Simulation summary

With r2SCAN, we obtain for InPd6Pa (P4/mmm) a ρλ along the worst axis of 98.3 ×10⁻¹⁶ Ω m².
With r²SCAN+U+rVV10, we obtain for Mn2Tl3Br3Cl4 (Immm) a mh* along c of 1.1 mₑ, a m*h,b of 4.4 mₑ and a hole effective mass along the a axis of 10 mₑ.
Calculations on AgZnMgSrSi2 (Cm) with PBEsol yield a mass density of 4.766 g/cm3, an average distance from each atom to its closest neighbor of 2.650 angstrom, a mean Ag–neighbor distance (7 nearest neighbors) of 2.679 angstrom and a mean Zn–neighbor distance (7 nearest neighbors) of 2.781 angstrom.
With r2SCAN, we obtain for CuRuZrSc (F-43m) a Cu 3d orbital occupancy per atom of 9.7 and a band center ε_3d − EF of occupied Cu states of -3.47 eV.
With r2SCAN, we obtain for MoSiGe (P3_212) (+1.5% biaxial strain parallel to (0001)) a frequency of the lowest Γ-point optical mode (negative values denote imaginary frequencies) of 149.7 cm^-1.
With r2SCAN, we obtain for PbKFr2F6 (Fm-3m) a conduction-band effective mass of 5.80 mₑ.
With r2SCAN, we obtain for GaFe3Li4O8(0001) (R-3m) a surface formation energy of 1.08 J m-2.
With r²SCAN+rVV10, we obtain for UHo3Rb3S8 (R-3m) a hole effective mass in the ab plane of 10 mₑ.
Calculations on In3C2F (P-1) with r2SCAN yield a mass density of 5.57 g/cm3, an E_coh of 4.47 eV per atom and an electronic density of states at the Fermi level N(EF) of 0.19 per eV per atom.
With HSE06, we obtain for Zn2Ag3La (P6/mmm) a calculated band gap Eg of 0.00 eV.
With r2SCAN, we obtain for Zn3Se2S (Cc) a hole effective mass mh* normal to the (001) plane of 0.51 mₑ, a hole effective mass along the a axis of 0.88 mₑ and a m*h,b of 0.96 mₑ.
With HSE06+BSE, we obtain for K3NbO4 (Imm2) (on the lattice of Tl3NbO4) a ground-state direct-exciton binding energy of 1.115 eV and a BSE refractive index at 589 nm of 1.714.
Calculations on ZrYO2N (C2/m) with r2SCAN yield a magnetization M of 0.00 μ_B/atom.
Calculations on Fm-3m SrS(100) on F-43m InP(100) with r²SCAN+rVV10 yield a work per unit area to separate the interface into two free surfaces of 0.77 J m-2, a minimum atom–atom distance between film and substrate of 2.69 angstrom and an interface dipole of -1.38 eV.
With r2SCAN, we obtain for Al7Ag5La (Imm2) an E_f of -0.21 eV per atom.
Calculations on AuCuGe (P4/nmm) with r2SCAN yield a modulus of elasticity in shear of 17.4 GPa, a Young's modulus (Y) of 49.6 GPa, a lateral contraction ratio ν of 0.43, a mass density of 11.6 g/cm3, a hydrostatic bulk modulus of 111 GPa and an AU of 1.5.
Calculations on SnCa3Te4 (R-3m) (temperature: 300) with r2SCAN yield a lattice thermal conductivity along the c axis at 300 K (BTE, r2SCAN) of 1.97 W/mK.
Calculations on hole-type charge carriers in PdBa2F6 (Cmce) with HSE06 with spin–orbit coupling (remark: The holes are so heavy that they may hop rather than move in bands, which the calculation assumes) yield a peak relaxation-time-normalized power factor at 300 K of 3.2 ×10¹⁰ W/(m K² s), a peak relaxation-time-normalized power factor at 600 K of 1.8 ×10¹⁰ W/(m K² s) and a peak relaxation-time-normalized power factor at 900 K of 1.3 ×10¹⁰ W/(m K² s).
Calculations on Al2Co2Ge (P-3m1) with AM05 yield an electronic density of states near the Fermi level (within about 0.4 eV) of 0.614 states/eV per atom.
With r²SCAN+U, we obtain for CoZnMgF6 (P-31c) (absolute temperature 300 K) a median phonon mean free path for heat conduction of 23 nm, a thermal-conductivity-weighted median phonon group velocity of 2.9 km s⁻¹ and a median relaxation time τ of the heat carriers of 7.0 ps.
Calculations on P21/m HfTe3(001) on P4/nmm WO3(001) with r²SCAN+rVV10 with HSE06 band edges (remark: this method failed a lab check: a barrier's change between two metals on one substrate) yield a barrier height ΦBn of -0.12 eV and a barrier height ΦBp of 1.79 eV.
Calculations on electrons in Ba3GeO4 (Pmn21) with r²SCAN with spin–orbit coupling yield a peak relaxation-time-normalized power factor at 300 K of 9.8 ×10¹⁰ W/(m K² s), a peak relaxation-time-normalized power factor at 600 K of 24 ×10¹⁰ W/(m K² s) and a peak relaxation-time-normalized power factor at 900 K of 32 ×10¹⁰ W/(m K² s).
With r²SCAN with HSE06 band edges, we obtain for a missing silver atom (VAg) in AgNa4F5 (Immm) (growth conditions most conducive to defect formation) (remark: further charges may be stable; Its formation energy is below zero at every Fermi level, so either the crystal takes up this defect in bulk, or a competing phase that would limit it isn't listed) a formation energy ΔEf with the Fermi level at the center of the bandgap of -0.83 eV.
With r²SCAN+rVV10, we obtain for SnCsS3 (P-1) a Vzz at the Cs nucleus of 5.47 ×10²¹ V/m², an EFG asymmetry parameter η at the Cs site of 0.24, a modulus of the cesium nuclear quadrupole coupling e²Qq/h of 0.454 MHz, a highest pure quadrupole resonance frequency of cesium of 0.097 MHz, a Vzz at the Sn nucleus of -6.22 ×10²¹ V/m² and an EFG asymmetry parameter η at the Sn site of 0.12.